DFT results

With r2SCAN+D3(BJ)-ATM+SOC, we obtain for Pt2STe3 (space group C2/m) a calculated band gap of 0.0 eV.